First-principles data

When CaRh2Zn3 (space group P6/mmm) is calculated with r2SCAN meta-GGA, the volume of the unit cell (6 atoms) is 101.2 Å³ and the volume per atom is 16.86 Å³.
When Sc$_{4}$ZrAg$_{5}$ (space group P4/mmm) is calculated with r2SCAN meta-GGA, the unit cell volume (10 atoms) is 199.5 Å³.
When Sr$_{2}$NF (space group R$\bar{3}$m) is calculated with r2SCAN meta-GGA, the unit cell volume (hexagonal axes, 12 atoms) is 226.0 Å³.
When VRh (space group Cmcm) is calculated with rev-vdW-DF2, the unit cell volume is 215.7 Å³ and the number of atoms in the cell is 16.
We ran PET-OMat-S (machine-learned potential) on Li$_{4}$Sc$_{3}$InTe$_{8}$ (space group C2/m) and found that its volume of the unit cell is 842.7 Å³ and its number of atoms in the cell is 32.
We ran HSE06 hybrid DFT on Mn$_{4}$AlFeCo$_{2}$C$_{8}$ (space group C2) (remark: doubtful) and found that its conventional cell volume (32 atoms) is 343.6 Å³.
When La$_{4}$TaAs$_{2}$Te (space group P2/m) is calculated with PET-MAD-S 1.6 (machine-learned potential), the volume of the conventional unit cell (8 atoms) is 242.5 Å³.
When ZrTl$_{6}$ (space group Fm$\bar{3}$m) is calculated with PET-MAD-S 1.6 (machine-learned potential), the unit cell volume is 775.7 Å³, the number of formula units Z is 4 and the volume per atom is 27.70 Å³.
When 4H-GeC (space group P63mc) is calculated with GFN1-xTB (tight binding), the unit cell volume (Z = 4) is 99.39 Å³.
We ran PET-MAD-S 1.6 (machine-learned potential) on Pd$_{3}$PtGe$_{4}$ (space group Pm) and found that its volume of the unit cell is 130.1 Å³, its number of atoms in the cell is 8 and its volume per atom is 16.26 Å³.
When Mg$_{2}$CdZnSe$_{4}$ (space group Cm) is calculated with MACE-MPA-0 (machine-learned potential), the unit cell volume (16 atoms) is 432.2 Å³ and the volume per atom is 27.01 Å³.
When CaSeO3 (space group P21/c) is calculated with DFT (PBEsol), the unit-cell volume (20 atoms) is 280.5 Å³.
When NbWSi$_{2}$C$_{4}$ (space group P3m1) is calculated with r2SCAN+SOC, the unit cell volume is 94.76 Å³ and the number of atoms in the cell is 8.
We ran PET-OMAD-S (machine-learned potential) on Cd$_{7}$S$_{5}$Se$_{2}$ (space group R3m) and found that its unit cell volume (hexagonal axes) is 1078 Å³ and its number of formula units Z is 3.
When MgCuAs (space group P4mm) is calculated with r2SCAN meta-GGA, the unit cell volume (Z = 8) is 414.5 Å³.
When FrGaP (space group Immm) is calculated with r2SCAN meta-GGA, the unit cell volume (Z = 4) is 413.8 Å³.
We ran MACE-MPA-0 (machine-learned potential) on Ti$_{6}$ZnSn (space group P4/mmm) and found that its cell volume V (8 atoms) is 136.9 Å³.
When Al$_{31}$WO$_{48}$ (space group R3) is calculated with r2SCAN meta-GGA, the unit cell volume (hexagonal axes) is 2069 Å³ and the number of atoms in the cell is 240.
We ran r2SCAN+D4 on BiI$_{3}$ (space group Pnma) and found that its unit-cell volume (16 atoms) is 673.9 Å³.
We ran r2SCAN meta-GGA on YInAl$_{2}$N$_{4}$ (space group C2/m) and found that its unit cell volume (Z = 2) is 174.5 Å³ and its volume per atom is 10.91 Å³.
When MgHgPb$_{2}$As$_{4}$ (space group I$\bar{4}$) is calculated with HSE06 hybrid DFT, the conventional cell volume is 471.7 Å³, the number of atoms in the cell is 16 and the volume per atom is 29.48 Å³.
We ran r2SCAN meta-GGA on AgGa$_{3}$As$_{2}$Se$_{2}$ (space group P$\bar{4}$m2) and found that its volume of the unit cell (Z = 1) is 190.9 Å³.
We ran DFT-LDA on CuAgZnSiSe$_{4}$ (space group I$\bar{4}$) and found that its cell volume is 342.1 Å³ and its number of atoms in the cell is 16.
We ran r2SCAN meta-GGA on Sn$_{4}$Ge$_{2}$HfSiO$_{16}$ (space group Fmmm) and found that its unit cell volume is 1047 Å³ and its number of atoms in the cell is 96.
When In$_{2}$O$_{3}$ (space group C2/m) is calculated with r2SCAN meta-GGA, the unit cell volume (30 atoms) is 369.5 Å³.
We ran DFT (PBEsol) on In$_{5}$NP$_{2}$As$_{2}$ (space group R3m) and found that its unit cell volume (hexagonal axes) is 730.9 Å³, its number of atoms in the cell is 30 and its volume per atom is 24.36 Å³.
When NaPr$_{3}$Ge$_{4}$O$_{13}$ (space group P$\bar{1}$) is calculated with r2SCAN meta-GGA, the unit cell volume is 565.3 Å³ and the number of formula units Z is 2.
We ran DFT (PBEsol) on cubic perovskite CsCdF3 (space group Pm-3m) and found that its conventional cell volume is 89.38 Å³, its number of formula units Z is 1 and its volume per atom is 17.88 Å³.
We ran DFT (PBEsol) on HfTiSiGe (space group Pmmm) and found that its unit cell volume (4 atoms) is 65.36 Å³.
When In$_{2}$PSb (space group R3m) is calculated with DFT (PBEsol), the unit cell volume (hexagonal axes) is 358.3 Å³ and the number of formula units Z is 3.
We ran r2SCAN meta-GGA on YCd (space group Cmcm) and found that its volume of the unit cell is 214.7 Å³ and its number of formula units Z is 4.
We ran r2SCAN meta-GGA on BaPdZn$_{6}$ (space group P4/mmm) and found that its volume of the conventional unit cell is 159.1 Å³, its number of atoms in the cell is 8 and its volume per atom is 19.89 Å³.